{"compound": "TlBiCu2Cl6", "space_group": "R-3", "method": "r²SCAN+rVV10", "formation energy [eV atom⁻¹]": -0.9}
{"compound": "Ge3PSc8Te4", "space_group": "R-3m", "method": "r2SCAN meta-GGA", "formation energy [eV atom⁻¹]": -1.3}
{"compound": "half-Heusler ScPdSb", "space_group": "F-43m", "method": "r2SCAN meta-GGA", "formation energy [eV atom⁻¹]": -1.2}
{"compound": "bcc barium", "method": "r²SCAN+rVV10", "formation energy [eV atom⁻¹]": 0.0}
{"compound": "B4NbSr", "space_group": "P6/mmm", "method": "RPA@r²SCAN", "remark": "doubtful: it includes the strain energy of another functional's geometry", "formation energy [eV atom⁻¹]": -0.4}
{"compound": "MoO3Y", "space_group": "Pnma", "method": "HSE06 hybrid DFT", "formation energy [eV atom⁻¹]": -2.7}
{"compound": "K2CeDySe4", "space_group": "P2/m", "method": "r²SCAN+rVV10", "formation energy [eV atom⁻¹]": -2.0}
{"compound": "rock-salt rubidium chloride", "space_group": "Fm-3m", "lab value": "formation enthalpy = -430.4 kJ/mol (rock-salt, 298 K)", "method": "DFT (PBE)", "formation energy [eV atom⁻¹]": -2.0}
{"compound": "BiMnNi2", "space_group": "Pmmn", "method": "r²SCAN+rVV10", "formation energy [eV atom⁻¹]": -0.1}
{"compound": "NdNiO3", "space_group": "Pnma", "method": "r²SCAN+U", "formation energy [eV atom⁻¹]": -2.4}
{"compound": "GaInS", "space_group": "P-3m1", "method": "r²SCAN+rVV10", "formation energy [eV atom⁻¹]": -0.4}
{"compound": "La2O6ScTi", "space_group": "P2_1/c", "method": "r²SCAN+U", "formation energy [eV atom⁻¹]": -3.7}
{"compound": "MgPd5", "space_group": "Cmmm", "method": "HSE06 hybrid DFT", "formation energy [eV atom⁻¹]": -0.4}
{"compound": "MnO6Sr2Te", "space_group": "I4/m", "method": "r²SCAN+U", "formation energy [eV atom⁻¹]": -2.4}
{"compound": "I6InLi2Tl3", "space_group": "C2/m", "method": "r²SCAN+rVV10", "formation energy [eV atom⁻¹]": -0.9}
{"compound": "BiCu16ISi7Te31Zn8", "space_group": "Cm", "method": "HSEsol", "formation energy [eV atom⁻¹]": -0.3}
{"compound": "AcGaNpO6", "space_group": "P312", "method": "r²SCAN+U", "formation energy [eV atom⁻¹]": -3.0}
{"compound": "TiTaN2", "space_group": "Pmmn", "method": "WC", "remark": "doubtful: it includes the strain energy of another functional's geometry", "formation energy [eV atom⁻¹]": -1.8}
{"compound": "elpasolite F6InK2Na", "method": "r2SCAN meta-GGA", "formation energy [eV atom⁻¹]": -3.0}
{"compound": "AgIn2NaS4", "space_group": "I-42m", "method": "DFT-LDA", "remark": "doubtful: it includes the strain energy of another functional's geometry", "formation energy [eV atom⁻¹]": -0.7}
{"compound": "BHf2Pb", "space_group": "P6_3/mmc", "method": "r2SCAN meta-GGA", "formation energy [eV atom⁻¹]": -0.6}
{"compound": "AlCaNdO6Ti", "space_group": "Pc", "method": "r2SCAN meta-GGA", "formation energy [eV atom⁻¹]": -3.5}
{"compound": "Heusler GaNbNi2", "method": "vdW-DF2", "formation energy [eV atom⁻¹]": -0.2}
{"compound": "Al4LaPt", "space_group": "Cmcm", "method": "r2SCAN meta-GGA", "formation energy [eV atom⁻¹]": -0.8}
{"compound": "Bi8Ce4Pd3", "space_group": "P-4m2", "method": "r²SCAN+rVV10", "formation energy [eV atom⁻¹]": -0.8}
{"compound": "Cu4Si2Ti3", "space_group": "P-62m", "method": "DFT-LDA", "remark": "doubtful: it includes the strain energy of another functional's geometry", "formation energy [eV atom⁻¹]": -0.5}
{"compound": "Ca2Mg3Ga4", "space_group": "Cmce", "method": "r2SCAN meta-GGA", "formation energy [eV atom⁻¹]": -0.3}
{"compound": "AlCoRuV", "space_group": "P4mm", "method": "r2SCAN meta-GGA", "formation energy [eV atom⁻¹]": -0.5}
{"compound": "AtInS", "space_group": "P2_1/c", "method": "r²SCAN+rVV10", "formation energy [eV atom⁻¹]": -0.6}
{"compound": "Hf6PtAl2", "space_group": "P-62m", "method": "r2SCAN meta-GGA", "formation energy [eV atom⁻¹]": -0.5}
{"compound": "CaH2O2Ra2", "space_group": "I4/mmm", "method": "HSE06 hybrid DFT", "formation energy [eV atom⁻¹]": -1.7}
{"compound": "Be13Hf", "space_group": "Fm-3c", "method": "r2SCAN meta-GGA", "formation energy [eV atom⁻¹]": -0.2}